First-principles data

## Sn substituting for Ge at the interface between GaAs and the Ge(001) substrate, incorporated dose: 0.78x10^14 at/cm2
r²SCAN results
ΔE$_{seg}$ (bulk Ge → interface): -0.20 eV
shift in band alignment of GaAs with respect to germanium: -0.01 eV

## Si→P substitution at the Sc$_3$Si$_5$(11-20)/Si(001) junction interface, incorporated dose: 1.12x10^14 at/cm2
HSE results
remark: an idealized interface; the same calculation in r2SCAN failed its lab check
ΔE$_{seg}$ (bulk Si → interface): -1.40 eV
ΔE$_{seg}$ (Sc$_3$Si$_5$ bulk → interface): -0.61 eV
relative solute energy in bulk Sc$_3$Si$_5$ (solute in bulk Si taken as zero): -0.79 eV
electron Schottky barrier height shift, doped minus undoped: 0.09 eV